Computed values

r2SCAN meta-GGA run on Zr2Ru6C [No. 225] finished: unit cell volume (Z = 4) = 509.8 Å³
MS-PBEl run on ditantalum pentoxide [No. 12] (remark: doubtful: a label or description may not fit the structure that was computed) finished: unit cell volume = 257.4 Å³, number of atoms in the cell = 14, volume per atom = 18.39 Å³
DFT (PBEsol) run on 3R-YCuO2 finished: unit cell volume (hexagonal axes) = 180.8 Å³, number of atoms in the cell = 12
r2SCAN meta-GGA run on burnt lime [No. 63] finished: conventional cell volume = 238.6 Å³, number of formula units Z = 8